With r²SCAN+rVV10, we obtain for GeTa4Te4 (space group Ibam) a total spin moment of 0.00 μB per formula unit.
Calculations on NaSnO(AsO4) (space group C2/c) with HSE yield a total spin moment of 0.00 μB per formula unit.
Calculations on TiAl5 (space group P6322) with r²SCAN yield a total spin moment of 1.38 μB per formula unit.
Calculations on Ti2MnCN2 (space group P3m1) with GGA-PBEsol (remark: another spin order may be lower) yield a total spin moment of 1.58 μB per formula unit.